compound; symmetry; case; functional; remark; result; expt.
V2IrC (11-20) surface; R3m, No. 160; 8.5 Å thin film; HSE06; doubtful: it includes the strain energy of another functional's geometry; surface energy 3.42 J/m²; -
Zn3In2MoO9; Cmcm, No. 63; -; HSE06; -; "theoretical least direct gap 3.28 eV; density 6.21 g/cm³; energy above competing phases 97 meV/atom"; -
ordered Mg0.5Zn0.5S; P-4m2, No. 115; -; r2SCANh; -; static dielectric constant 7.3; -
RaCr2Bi2; I4/mmm; +1% biaxial strain in the (110) plane; PBEsol; -; theoretical band gap 0.00 eV; -
Y5As4S; I4/m, No. 87; -; r²SCAN; -; "colour CIELAB (L*) 64; colour CIELAB (a*) -1; colour CIELAB (b*) -1; colour CIELAB (C*) 2"; -
SrMgNiH4; P2_13, No. 198; -; r²SCAN; signs depend on the cell's orientation; Pockels coefficient (r41) -3.06 pm/V; -
SrMgAg4Zn2; R-3m, No. 166; -; r²SCAN; -; "colour CIELAB (L*) 92; colour CIELAB (a*) -8; colour CIELAB (b*) 24; colour CIELAB (C*) 26"; -
Sr3Ca5; Cmmm; -; r²SCAN; -; "nearest neighbours (Sr–Ca) 4.01 Å; nearest neighbours (Ca–Ca) 4.03 Å"; -
BiSc2IrO8; Cmmm, No. 65; -; r²SCAN; -; "electron mass (along b) 4.7 m_e; electron mass (along a) 9.8 m_e; electron mass (along c) 33 m_e"; -
Ba2PmPaS6; P2_1/c, No. 14; -; r2SCAN+rVV10; -; "mean Bader basin volume (Ba) 27.4 Å³; mean Bader basin volume (Pm) 18.1 Å³; mean Bader basin volume (Pa) 18.4 Å³; mean Bader basin volume (S) 31.9 Å³"; -
ordered Mn3GaSn0.5Si1.5; Cmmm, No. 65; -; r²SCAN; doubtful: it relaxed to a cell whose proportions differ from the given one's by over 8%; net magnetic moment 1.47 μB per atom; -
Ti2GeC MAX phase; P6_3/mmc, No. 194; -; r²SCAN; -; "resistivity at 300 K (a) 17 μΩ cm; resistivity at 300 K (c) 23 μΩ cm"; resistivity = 30 μΩ cm (211 MAX phase, 300 K)